Computed values

We ran r2SCAN on BaSrAuBi [#216] and found that its density is 7.689 g/cm³, its mean distance to the nearest neighbour is 3.537 Å, its lattice constant a is 8.168 Å and its mean distance from the Bi site to its 8 nearest neighbours is 3.537 Å.
When Ta5Zn [#189] is calculated with PBEsol, the lowest optical phonon at the zone centre (negative if imaginary) is -57.43 cm⁻¹.
We ran PBEsol on KNaO [#129] and found that its volume is 16.3 Å³ per atom.
We ran r2SCAN on Sr2GeAsN [#11] (at 300 kelvin) and found that its lattice thermal conductivity within one 100 nm grain (a) is 1.7 W/(m K), its lattice thermal conductivity within one 100 nm grain (b) is 2.6 W/(m K) and its lattice thermal conductivity within one 100 nm grain (c) is 1.6 W/(m K).
When CuMoO4-III is calculated with r2SCAN, the mean electron effective mass is 4.50 electron masses.
When the P-3m1 La2O3 (0001)/Cmce BaB2Se6 (001) interface is calculated with r2SCAN+rVV10, the work of separation is 0.43 J/m², the shortest distance across is 2.65 Å and the interface dipole is -0.73 eV.
When ordered AgGe2Sb2.5As0.5 [#8] is calculated with SevenNet-0 (machine-learned potential), the shear modulus (Hill average) is 4.75 GPa, the Young's modulus (Hill average) is 13.74 GPa, the Poisson's ratio (Hill average) is 0.445, the longitudinal speed of sound in a polycrystal is 2.965 km/s, the transverse speed of sound in a polycrystal is 0.932 km/s and the elastic Debye temperature is 101.6 K.
When Mn2Ga5 [P4/mbm] is calculated with r2SCAN, the absorption of a small sphere in water (400 to 700 nm) is 13 μm²/μm³ and the absorption of a small sphere in water (700 to 1350 nm) is 4.2 μm²/μm³.
When holes in Ag2BeSiTe4 [I-4] is calculated with r2SCAN+SOC, the Seebeck coefficient at 300 K (doping 1e+18 per cm³) is 375 μV/K, the Seebeck coefficient at 300 K (doping 1e+19 per cm³) is 199 μV/K, the Seebeck coefficient at 300 K (doping 1e+20 per cm³) is 94 μV/K and the Seebeck coefficient at 300 K (doping 1e+21 per cm³) is 40 μV/K.
When a (1 0 1) slab of Ti2Ni2GaSb [#122] (Ni-terminated, with TiSb, Ni and TiGa beneath, from the bulk band edges) is calculated with r2SCAN, the surface ionization energy is 4.45 eV.
When ordered Mg0.25Hg0.25Zn0.5Te [#82] is calculated with r2SCAN+SOC, the volume is 31.4 Å³ per atom.
When the interphase boundary between Ag and Nb is calculated with r2SCAN, the interface energy is 0.723 J/m² and the work of separation is 2.40 J/m².
When BaAg2TiF8 [#10] is calculated with PBEsol, the lowest optical phonon at the zone centre (negative if imaginary) is 38.91 cm⁻¹, the mean electronic relative permittivity is 3.014 and the long-wavelength refractive index (mean over directions) is 1.736.
We ran r2SCAN on monoclinic BaCO3 and found that its electron density of states mass is 1.8 m_e, its effective density of conduction states at 300 K is 6.3e+19 per cm³, its distance to the next conduction band is 0.57 eV, its hole mass is 3.0 m_e, its hole density of states mass is 3.6 m_e and its effective density of valence states at 300 K is 1.7e+20 per cm³.
We ran r2SCAN+rVV10 with HSE06 band edges on an interstitial H atom in Ba3InSe4Br [#140] (at the allowed chemical potentials that minimize its formation energy) and found that its formation energy with Fermi level at valence band top (charge +1) is 0.03 eV, its formation energy with Fermi level at valence band top (charge 0) is 2.67 eV and its formation energy with Fermi level at valence band top (charge -1) is 3.96 eV.
We ran r2SCAN on YCu4Ge2 [#136] and found that its width of hyperbolic range is 0.00 eV and its mean interband ε2 from 800 to 2500 nm is 39.
When Hf3Pd4P3 [#62] is calculated with r2SCAN, the interband ε2 (0.5 eV) is 36, the interband ε2 (0.75 eV) is 29, the interband ε2 (1 eV) is 25, the interband ε2 (1.25 eV) is 26, the interband ε2 (1.5 eV) is 20 and the interband ε2 (2 eV) is 22.
When electrons in AsSeS [C2/m] is calculated with HSE06+SOC, the Seebeck coefficient at 900 K (doping 1e+18 per cm³) is -196 μV/K, the Seebeck coefficient at 900 K (doping 1e+19 per cm³) is -355 μV/K, the Seebeck coefficient at 900 K (doping 1e+20 per cm³) is -197 μV/K and the Seebeck coefficient at 900 K (doping 1e+21 per cm³) is -72 μV/K.
We ran r2SCAN on CuRhSe4 [#10] and found that its elastic constant (C11) is 85.9 GPa, its elastic constant (C12) is 41.3 GPa, its elastic constant (C13) is 12.8 GPa, its elastic constant (C22) is 150 GPa, its elastic constant (C23) is 33.1 GPa and its elastic constant (C33) is 75.9 GPa.
When ordered Zr0.5Ti1.5B [#2] ((100) biaxial strain, ε = -1.5%) is calculated with r2SCAN, the density of states within about 0.4 eV of the Fermi level is 0.672 states/eV per atom, the energy relative to the unstrained cell is 6.755 meV/atom and the mean in-plane stress, positive in tension is -5.270 GPa.
We ran HSE06 on a (1 0 -1) slab of BaIn2As2 [#10] (In-terminated, with In and In beneath, from the bulk band edges) and found that its surface electron affinity is 3.75 eV.
When La3Au3Sb4 [#220] is calculated with r2SCAN+rVV10 and r2SCAN, the largest shear thickness coupling k2 is 1.8 %, the largest clamped film e31f is 0.49 C/m² and the largest harvesting figure is 1.0 GPa.
We ran r2SCAN+rVV10 on the P63/mmc Ti3Al (0001)/Pm-3m LaB6 (111) interface and found that its work of separation is 3.73 J/m², its shortest distance across is 2.34 Å and its contact potential is 0.39 eV.
We ran r2SCAN on a single N ↔ O site swap in AgNO3 [#161] (charge: 0) (remark: ends as another defect, in which an exchanged atom lies far from the site that it was given) and found that its energy to exchange two nearby atoms is 4.87 eV.